Computed values

Q: What does r2SCAN give for Al3Pu [R-3m, #166]?
A: The net magnetization is 0.00 Bohr magnetons per atom.

Q: What does r2SCAN give for FeB-type TiSi [Pnma]?
A: The net magnetization is 0.00 Bohr magnetons per atom.

Q: What does HSE06 give for LiNi5P [P4/mmm, #123] (+3% axial strain in the [110] direction) (remark: doubtful: the cells may be in different spin or electronic states, so their differences needn't come from the stated change)?
A: The net magnetization is 0.17 Bohr magnetons per atom.

Task: estimate the r2SCAN+U result for Cu3GeO4 [Pmn21, #31].
Answer: net magnetization 0.12 Bohr magnetons per atom

Q: What does r2SCAN give for Li2AcV2O6 [P4/mmm]?
A: The net magnetization is 0.00 Bohr magnetons per atom.

Task: estimate the r2SCAN result for RhBa3As3 [Cmme, #67] (remark: the magnetic order is undecided).
Answer: net magnetization 0.06 Bohr magnetons per atom

Task: estimate the optB86b-vdW result for TaCo [Pm-3m] (remark: not the ground state).
Answer: net magnetization 0.84 Bohr magnetons per atom

Q: What does HSE06 give for paramontroseite vanadium dioxide?
A: The net magnetization is 0.33 Bohr magnetons per atom.

Q: What does r2SCAN give for AuNiSe2 [R-3m, #166]?
A: The net magnetization is 0.00 Bohr magnetons per atom.

Task: estimate the r2SCAN result for Sc5CCl8 [C2/m, #12].
Answer: net magnetization 0.00 Bohr magnetons per atom

Task: estimate the PBEsol+SOC result for Cs2V2Br5Cl [Amm2] (remark: not the ground state).
Answer: net magnetization 0.60 Bohr magnetons per atom

Task: estimate the r2SCAN result for CoYCa [C2/m, #12].
Answer: net magnetization 0.00 Bohr magnetons per atom